Within r2SCAN, the (11-20) surface of La2Fe2Co15 (space group R-3m) is found to have a surface energy of 2.0 J m-2.

The (100) surface of RuOsP (space group Pnma) was studied in r2SCAN, where its surface energy equals 1.5 J m-2.

The (0001) surface of Bi3SbTe6 (space group R3m) was studied in r2SCAN, where its surface energy equals 0.0 J m-2.

The (110) surface of KCuO2 (space group Cmcm) (ending in K over 2 O) was studied in r2SCAN, where its surface energy equals 0.2 J m-2.

The (1-32) surface of ZrZn16Ge15As8P24 (space group P1) was studied in r2SCAN, where its surface energy equals 0.8 J m-2.

The (001) surface of CsBaSr2Ge4 (space group Pmmn) was studied in r2SCAN, where its surface energy equals 0.1 J m-2.

The (11-20) surface of VPdS2 (space group P-6m2) (thickness t = 4.6 Å) was studied in r2SCAN, where its surface energy equals 1.1 J m-2.

Within r²SCAN+rVV10, the (111) surface of monoclinic sulfur hexafluoride is found to have a surface energy of 0.1 J m-2.

Within r2SCAN, the (105) surface of V2Ru (space group I4/mmm) is found to have a surface energy of 3.2 J m-2.

The (120) surface of ZnAlON (space group Pmc21) was studied in r²SCAN+rVV10, where its surface energy equals 2.1 J m-2.

Within r2SCAN, the (211) surface of Y2Pd (space group Fd-3m) is found to have a surface energy of 1.1 J m-2.

The (010) surface of LiCoF4 (space group P21/c) (ending in F over F and LiCo) was studied in r²SCAN+U, where its surface energy equals 0.6 J m-2.

Within r²SCAN+rVV10, the (211) surface of HfZn (space group Pm-3m) is found to have a surface energy of 2.3 J m-2.

The (10-10) surface of Co2Ga3 (space group P-3m1) was studied in r2SCAN, where its surface energy equals 1.4 J m-2.

The (105) surface of InSn3Sb (space group Imma) was studied in r²SCAN+rVV10, where its surface energy equals 0.6 J m-2.

The (100) surface of Ge3As4 (space group Pnma) was studied in r2SCAN, where its surface energy equals 0.4 J m-2.